| formula | space group | functional | remark | result |
|---|---|---|---|---|
| Dy4Sn3O12 | P-1, no. 2 | r2SCAN | - | unit cell volume (19 atoms) 248.3 Å³ |
| Sr2CrReO6 | Fm-3m, no. 225 | PBEsol | doubtful | unit cell volume (40 atoms) 458.9 Å³; volume per atom 11.47 Å³ |
| Sr2RuSnO6 | P4/mcc | PBEsol | - | unit cell volume 252.3 Å³; number of atoms in the cell 20; volume per atom 12.61 Å³ |
| RbScF2BrCl | I4/mmm | r2SCAN | - | unit cell volume (Z = 4) 583.7 Å³ |
| L12 NbCo3 | Pm-3m | PBEsol | - | unit cell volume (4 atoms) 46.29 Å³; volume per atom 11.57 Å³ |
| KBaSb | P6_3/mmc, no. 194 | AM05 | - | unit cell volume (6 atoms) 229.3 Å³ |
| Ti6PdSn | R-3, no. 148 | r2SCAN+D3(BJ) | - | unit cell volume (hexagonal axes, Z = 3) 396.8 Å³; volume per atom 16.53 Å³ |
| K2SrSnS4 | I-42m, no. 121 | PBEsol | - | unit cell volume (Z = 2) 416.9 Å³ |
| Fe3Co3NiPt | C2/m, no. 12 | EAM (force field) | - | unit cell volume 183.6 Å³; number of atoms in the cell 16 |
| Nb2C | P-3m1, no. 164 | PBEsol | - | unit cell volume 41.38 Å³; number of formula units Z 1; volume per atom 13.79 Å³ |
| VMoN2 | P4/mmm, no. 123 | PBEsol | - | unit cell volume (Z = 1) 37.02 Å³ |
| InGaAlPAs2 | Cc | PBEsol | - | unit cell volume 563.5 Å³; number of formula units Z 4 |
| GeSn4C | Cm, no. 8 | HSE06 | - | unit cell volume 305.9 Å³; number of formula units Z 2 |
| Li6UO6 | R-3m, no. 166 | MACE-MPA-0 (machine-learned potential) | - | unit cell volume (hexagonal axes, Z = 3) 466.0 Å³; volume per atom 11.95 Å³ |
| RuAg4 | R-3m, no. 166 | HISS | doubtful | unit cell volume (hexagonal axes) 256.2 Å³; number of atoms in the cell 15 |
| CaZn4Se5 | I-4m2, no. 119 | PBEsol | - | unit cell volume 487.8 Å³; number of atoms in the cell 20 |
| MgVCo4Ga2 | P4/mmm, no. 123 | r2SCAN | - | unit cell volume 94.87 Å³; number of atoms in the cell 8 |
| vacancy-ordered double perovskite Cs2GeCl6 | - | MACE-MPA-0 (machine-learned potential) | - | unit cell volume (36 atoms) 1205 Å³ |
| Zr2SiN4 | Imma, no. 74 | PBEsol | - | unit cell volume (28 atoms) 327.4 Å³ |
| CdAlCl4 | P-1 | r2SCAN+rVV10 | - | unit cell volume (12 atoms) 320.2 Å³; volume per atom 26.68 Å³ |
| Ba4Cu | Cmce, no. 64 | r2SCAN+rVV10 | - | unit cell volume (Z = 4) 1074 Å³ |
| ScRuZn5 | P4/mmm | r2SCAN | - | unit cell volume (7 atoms) 116.2 Å³ |
| CuAgNi2Al2 | Amm2, no. 38 | r2SCAN+rVV10 | - | unit cell volume (12 atoms) 151.7 Å³ |
| Rb2TlPO4 | Imm2 | PBEsol | - | unit cell volume 298.9 Å³; number of atoms in the cell 16; volume per atom 18.68 Å³ |